Calculated properties

Within r2SCAN, CsC4O3N2H4Br [#14] is found to have a volume of the unit cell of 874.2 Å³ and a number of formula units Z of 4.

Ag2ZnSnS3 [I-42m] was studied in r²SCAN+rVV10, where its volume of the unit cell (Z = 8) equals 1173 Å³.

wurtzite indium nitride was studied in PBE, where its volume of the unit cell (4 atoms) equals 65.30 Å³.

C5CrMo2W2 [#8] was studied in PET-OMat-S (machine-learned potential), where its volume of the unit cell (Z = 4) equals 403.5 Å³.

BaB6 (barium hexaboride) [#221] was studied in r2SCAN, where its volume of the unit cell equals 77.70 Å³ and its number of formula units Z equals 1.

Within r²SCAN+rVV10, Mg(IO3)2 (magnesium iodate) [#4] is found to have a volume of the unit cell of 257.0 Å³ and a number of formula units Z of 2.

B3SSe4 [#14] was studied in r²SCAN+rVV10, where its volume of the unit cell (Z = 4) equals 751.0 Å³.

Within PBEsol, Al4Nb5TiW2 [#107] is found to have a volume of the unit cell of 391.7 Å³, a number of atoms in the cell of 24 and a volume per atom of 16.32 Å³.

Within r²SCAN+U, Fe4MgO7Sr [#9] is found to have a volume of the unit cell (Z = 4) of 646.9 Å³ and a volume per atom of 12.44 Å³.

U2TcN2 [I4/mmm] was studied in r2SCAN, where its volume of the unit cell equals 147.9 Å³, its number of atoms in the cell equals 10 and its volume per atom equals 14.79 Å³.

Within PET-MAD-S 1.6 (machine-learned potential), As4Sn3 [#176] is found to have a volume of the unit cell of 462.3 Å³, a number of atoms in the cell of 14 and a volume per atom of 33.02 Å³.

Within r²SCAN+rVV10, RbY7Te20 [P-1] is found to have a volume of the unit cell (56 atoms) of 1748 Å³ and a volume per atom of 31.22 Å³.

AgIO3 (silver iodate) [#29] was studied in rVV10, where its volume of the unit cell (40 atoms) equals 632.4 Å³ and its volume per atom equals 15.81 Å³.

Within r2SCAN, Al4NiPt2 [#166] is found to have a volume of the unit cell (hexagonal axes) of 310.2 Å³ and a number of formula units Z of 3.

Within r2SCAN, Lu4PbRbTe4 [#164] is found to have a volume of the unit cell of 316.0 Å³ and a number of formula units Z of 1.

Ca2O3Sc [#71] was studied in MACE-MPA-0 (machine-learned potential), where its volume of the unit cell (Z = 2) equals 162.0 Å³ and its volume per atom equals 13.50 Å³.